With r²SCAN+rVV10, we obtain for K$_{3}$Th$_{2}$PuSe$_{6}$ (space group C2/m) an E$_{form}$ of -1.82 eV/atom.

With r²SCAN, we obtain for Zr$_{3}$InS (space group Cmcm) a perceptual lightness L* of 76, a CIE 1976 a* coordinate of 1, a CIELAB b* (+ yellow, − blue) of 2 and a C* of 2.